DFT results

With DFT (r2SCAN), we obtain for Li2GeO3 (Cmc21) a unit cell volume (24 atoms) of 253.4 Å³ and a volume per atom of 10.56 Å³.
With DFT (r2SCAN), we obtain for NdPt2B (P6222) a unit cell volume (Z = 3) of 205.9 Å³ and a volume per atom of 17.16 Å³.
With DFT (PBE), we obtain for Cs4SnPb3I12 (I4/m) a unit cell volume (40 atoms) of 2013 Å³ and a volume per atom of 50.33 Å³.
Calculations on Sc6WO12 (R-3) with DFT (r2SCAN) yield a unit cell volume (hexagonal axes) of 651.3 Å³ and a number of atoms in the cell of 57.
Calculations on NaAg2NbTe4 (Fmm2) with PET-OMAD-S (machine-learned potential) yield a unit cell volume of 1069 Å³, a number of formula units Z of 4 and a volume per atom of 33.41 Å³.
Calculations on Ni5Mn2Sb (I4/mmm) with hybrid DFT (HSE06) (remark: doubtful: the run may have ended in a false, metastable or unconverged electronic or spin state) yield a unit cell volume (16 atoms) of 206.0 Å³.
With PET-OMat-S (machine-learned potential), we obtain for Sn2SeTe (Cm) a unit cell volume of 737.5 Å³ and a number of atoms in the cell of 24.
With SevenNet-l3i5 (machine-learned potential), we obtain for AgNi7 (P4/mmm) a unit cell volume of 94.10 Å³, a number of formula units Z of 1 and a volume per atom of 11.76 Å³.
With DFT (PBE), we obtain for NaSbF6 (R-3) a unit cell volume (hexagonal axes) of 438.7 Å³ and a number of formula units Z of 3.
Calculations on PdAuCuSn4 (P2/m) with hybrid DFT (HSE06) yield a unit cell volume of 305.6 Å³ and a number of atoms in the cell of 14.
Calculations on ScRhZnAu (Pmmm) with r2SCAN+SOC yield a unit cell volume of 63.45 Å³ and a number of formula units Z of 1.
Calculations on PtBi4 (P4/nbm) with MACE-MPA-0 (machine-learned potential) yield a unit cell volume of 290.0 Å³ and a number of atoms in the cell of 10.
Calculations on La6CO5 (C2/m) with DFT (PBEsol) yield a unit cell volume (Z = 2) of 411.7 Å³.
Calculations on CdIn2SnSb4 (I-42m) with r2SCAN+rVV10 yield a unit cell volume (16 atoms) of 552.6 Å³ and a volume per atom of 34.54 Å³.
With r2SCAN+rVV10, we obtain for TlAgCd2Se4 (Pmn21) a unit cell volume (Z = 2) of 457.3 Å³.
With HSEsol, we obtain for CdI2-type GeI2 a unit cell volume of 106.5 Å³, a number of formula units Z of 1 and a volume per atom of 35.49 Å³.
With DFT (r2SCAN), we obtain for Ti5WCo4 (P4/mmm) a unit cell volume of 135.1 Å³, a number of atoms in the cell of 10 and a volume per atom of 13.51 Å³.
With DFT (r2SCAN), we obtain for Ga3Al2PSb4 (R3m) a unit cell volume (hexagonal axes) of 821.0 Å³ and a number of formula units Z of 3.
Calculations on Ca2Ir4InGe3 (P-4m2) with DFT (PBEsol) yield a unit cell volume (10 atoms) of 184.4 Å³.
Calculations on Cr3Pd2 (I4/mmm) with DFT (PBEsol) yield a unit cell volume of 126.3 Å³ and a number of formula units Z of 2.
With DFT (r2SCAN), we obtain for Ti2VAlC (P4/mmm) a unit cell volume (Z = 1) of 69.60 Å³ and a volume per atom of 13.92 Å³.
With DFT (PBEsol), we obtain for TaIrZn2 (I-4m2) a unit cell volume of 116.6 Å³, a number of formula units Z of 2 and a volume per atom of 14.58 Å³.
With PBE+D3(BJ), we obtain for SnPtS4 (P-3m1) a unit cell volume of 120.6 Å³, a number of atoms in the cell of 6 and a volume per atom of 20.09 Å³.
Calculations on Ca2FeNbO6 (P4/mmm) with CHGNet 0.3.0 (machine-learned potential) yield a unit cell volume (10 atoms) of 127.0 Å³.